Calculated properties

[r2SCAN] CsCuAlF6 (Pnma): bulk modulus = 52 GPa